DFT results

DFT (r2SCAN) predicts that BiPtSe (space group P213) has a d_NN(Pt–Se) of 2.65 Å and a d_NN(Bi–Pt) of 2.75 Å. hybrid DFT (HSE06) predicts that monoclinic CsNI (space group C2/m) has a calculated minimum direct band gap of 4.55 eV, a calculated band gap including spin-orbit coupling of 4.10 eV and a calculated lowest direct energy gap with spin–orbit effects of 4.21 eV. r2SCAN+rVV10 predicts that orthorhombic Sr3SiO (space group Imma) has a band gap pressure coefficient of -35.3 meV/GPa, a calculated dE_g/d ln V of 1.86 eV, a calculated change in the smallest direct energy gap per unit volumetric strain of 1.86 eV and a modulus of hydrostatic compression of 52.8 GPa. DFT (r2SCAN) gives monoclinic VSbO4 (space group P21/c) (temperature: 300 K) a lattice thermal conductivity along the a axis of 27 W/mK, a lattice thermal conductivity κ_l in the b direction of 26 W/mK and a κ_lat (c axis) of 32 W/mK. r2SCAN+rVV10 predicts that triclinic C4H12O6P2 (space group P-1) has an electron density-of-states effective mass of 1.2 m_0, a conduction band effective density of states N_c at 300 K of 3.2e+19 cm^-3, an energy separation to the next conduction band of 0.89 eV, a hole effective mass of 3.3 m_0, a m_dh* of 3.1 m_0 and an effective density of states for holes at T = 300 K of 1.4e+20 cm^-3. DFT (PBEsol) gives tetragonal ScZrV2As2 (space group I4mm) a lowest optical phonon frequency at Γ (imaginary shown as negative) of 136.2 cm⁻¹. DFT (r2SCAN) gives monoclinic Pa2Fe2Ge2C (space group C2/m) an unsigned on-site spin magnetic moment (Fe, w/ SOC) of 1.32 μB. r2SCAN+U gives monoclinic LiCuO2 (space group P21/c) a compression modulus of 88 GPa. HISS predicts that trigonal GaAlWO6 (space group P-31c) (at the lattice parameters of InAlWO6) has a calculated band gap of 4.25 eV. DFT (PBEsol) gives orthorhombic Nb2VIr (space group Ama2) an aggregate compressional wave velocity V_P of 5.837 km s⁻¹, a v_t (polycrystal) of 3.108 km s⁻¹ and a Debye temperature (elastic) of 413.7 K. r2SCAN with spin–orbit coupling gives hole carriers in tetragonal Bi2Cu2O2TeS (space group P4mm) (remark: The undoped crystal's own electrons and holes change the coefficient by 10 μV/K or more up to 10²⁰ per cm³ at 300 K, up to 10²⁰ at 600 K and up to 10²¹ at 900 K, and the second set's often at heavier doping and lower temperature too. Those values hang on the gap, and on giving electrons and holes the same relaxation time. r2SCAN usually makes a gap too narrow. HSE06 gives these bands a gap of 0.27 eV) a thermoelectric power (TEP) at 600 K with doping of 1e+18 per cubic centimetre of 29 μV/K, a thermoelectric power (TEP) at 600 K with doping of 1e+19 per cubic centimetre of 43 μV/K, a thermoelectric power (TEP) at 600 K with doping of 1e+20 per cubic centimetre of 150 μV/K and a thermoelectric power (TEP) at 600 K with doping of 1e+21 per cubic centimetre of 120 μV/K. r2SCAN+rVV10 predicts that triclinic Li2C2O2N8·4H2O (space group P-1) has a conduction-band effective mass of 5.20 m_0. DFT (r2SCAN) gives hexagonal YGaO3 (space group P63cm) a calculated minimum direct band gap of 3.68 eV. DFT (r2SCAN) predicts that monoclinic SrTa3O4 (space group P21/m) has a V/N of 15.1 A^3/atom. DFT (r2SCAN) gives tetragonal LaCuAs2 (space group P4/nmm) a color coordinate L* of 69, a CIELAB a* of 2, a CIELAB b* (+ yellow, − blue) of -5 and a colour coordinate C* (CIELAB) of 5. DFT (r2SCAN) gives monoclinic Mg2(AsO4)F (space group Cc) an elastic constant C11 of 161 GPa, an elastic constant C12 of 64.2 GPa, an elastic constant C13 of 84.5 GPa, an elastic constant C22 of 209 GPa, an elastic constant C23 of 63.3 GPa and an elastic constant C33 of 199 GPa. DFT (r2SCAN) gives trigonal CsPr(SeO4)2 (space group P-3) a conduction-band effective mass of 0.63 m_0. DFT (r2SCAN) predicts that cubic Tb2O3 has a B/G ratio of 2.35, a speed of longitudinal sound waves of 5.47 km s⁻¹, a transverse elastic wave velocity v_t of 2.85 km s⁻¹, a mean sound velocity v_m of 3.19 km s⁻¹, a Debye temperature T_D of 384 K and a minimum lattice thermal conductivity of 1.0 W/mK. r2SCAN+rVV10 predicts that orthorhombic Ag2HgGeTe2S2 (space group Fmm2) has a density of electronic states at ε_F of 0.010 per eV per atom. DFT (r2SCAN) gives trigonal KGaPH (space group P3m1) a ΔE_f of -0.50 eV atom⁻¹. DFT (r2SCAN) predicts that rhombohedral CaMgS2 (space group R-3m) has a ΔE_f of -2.04 eV atom⁻¹. DFT (r2SCAN) gives orthorhombic Y2CoPtSi4 (space group Amm2) a V/N of 17.0 A^3/atom. r2SCAN+rVV10 gives Zn2Nb2Te5 (space group Fdd2) a total magnetic moment per atom of 0.00 μ_B/atom. r2SCAN with HSE06 band edges predicts that a substitutional magnesium impurity at the copper site (MgCu) in chalcopyrite CuInS2 (space group I-42d) (in the growth environment that most promotes this defect) has a ΔE_f(q = +1) with the Fermi energy at the VBM of -0.53 eV and a ΔE_f(q = 0) with the Fermi energy at the VBM of 0.65 eV.